When tetragonal TiSnO4 (space group I-4m2, #119) is calculated with r²SCAN, the volume is 12.7 Å³ per atom.

We ran r²SCAN on orthorhombic ZrTa2C2 (space group Immm, #71) and found that its volume is 13.9 Å³ per atom.